Calculated properties

Formula  Space group  Theory  Remark  Calculated band gap E_g [eV]
Mg6Cr  Fm-3m  r2SCAN+SOC  not the ground state  0.00
C4H5ClN2O4  P21/c  HSE06 hybrid DFT  -  4.69
β-sodium disulphide  -  r2SCAN meta-GGA  -  1.58
MgCa2O3  Immm  r2SCAN meta-GGA  -  4.76